1. Zr4GaC2As in P-6m2: r2SCAN shear modulus 93.2 GPa, Young's modulus 231 GPa, Poisson ratio 0.24, density 6.61 g/cm³, hydrostatic bulk modulus 148 GPa, universal anisotropy index 0.08
2. Y3AuO in Cmcm: r2SCAN shear modulus 43.1 GPa, Young's modulus 111 GPa, Poisson ratio 0.29, density 7.50 g/cm³, hydrostatic bulk modulus 90.2 GPa, universal anisotropy index 0.15
3. ScSbO4 in Cmmm: r2SCAN shear modulus 100 GPa, Young's modulus 256 GPa, Poisson ratio 0.28, density 5.38 g/cm³, hydrostatic bulk modulus 186 GPa, universal anisotropy index 1.8
4. Ge2SeS in Pmc21: r²SCAN+D4 shear modulus 21 GPa, Young's modulus 50 GPa